Simulation summary

When TiWSSe3 (P3m1) is calculated with rVV10, the density of states within about 0.2 eV of the Fermi level is 0.392 states/eV per atom, the shear modulus (Hill average) is 24.40 GPa, the Young's modulus (Hill average) is 62.48 GPa, the elastic constant C11 is 149.2 GPa, the elastic constant C12 is 44.07 GPa and the elastic constant C13 is 13.61 GPa.
When triclinic HgSn₁₃Se₂₆ (P-1) is calculated with r2SCAN+rVV10, the shear modulus is 14 GPa and the Young's modulus is 37 GPa.
We ran r²SCAN on Pt2Si on Si(110), with segregated In and found that its interface energy is 0.55 J/m².
We ran MS0 on MnCoPtAl (F-43m) and found that its net moment is 1.25 μB per atom.
When monoclinic W₂SeTe₃ (Pm) (ε_biax = +2.25% in the (001) plane, all other strains zero) is calculated with r2SCAN+D3(BJ), the mean distance to the nearest neighbour is 2.665 Å, the shortest distance from W to its first shell of neighbours is 2.526 Å and the longest distance from W to its first shell of neighbours is 2.889 Å.
When a configurationally random alloy of Ni₀.₀₆₂Mg₀.₉₃₈S (Fm-3m) is calculated with r²SCAN, the mixing energy is 12.0 meV/atom, the interaction parameter is 0.408 eV per shared site, the density is 2.79 g/cm³ and the volume above Vegard's law is 0.2 %.
When TiPt2S2Se4 (P3m1) (at 4 GPa) is calculated with r2SCAN+D3(BJ), the lowest optical phonon at the zone centre (negative if imaginary) is 37.74 cm⁻¹.
When hexagonal SrRu₂O₆ (P6₃/mcm) (at a temperature of 300 K) is calculated with r²SCAN, the lattice thermal conductivity within one 100 nm grain (a) is 6.3 W/(m K), the lattice thermal conductivity within one 100 nm grain (b) is 6.3 W/(m K) and the lattice thermal conductivity within one 100 nm grain (c) is 3.1 W/(m K).
We ran r²SCAN on hexagonal CsPbGeO₃F (P-6m2) and found that its volume is 21.2 Å³ per atom.
When the (001) surface of orthorhombic HfPdSi (Pnma) (11.3 Å thick) is calculated with HSE06, the calculated band gap is 0.00 eV.
When orthorhombic Y₃IrB₇ (Cmcm) is calculated with r²SCAN, the states at the Fermi level is 0.21 per eV per atom.
We ran PET-OMat-S (machine-learned potential) on rhombohedral Hg₅Se₄Te (R3m) (lattice parameters set to Cd₅Se₄Te values) and found that its lowest optical phonon at the zone centre (negative if imaginary) is 16.37 cm⁻¹.